DFT results

crystal, space group, case, theory, result
GaAg2BSe4, I-4, V_Ga, HSE06, (−2/−3) charge transition level above the VBM 1.14 eV; (−2/−3) charge transition level below the CBM 0.79 eV
Rh2RaP4, I4/mmm, -, r²SCAN, shear modulus G 55 GPa; Young's modulus (Y) 142 GPa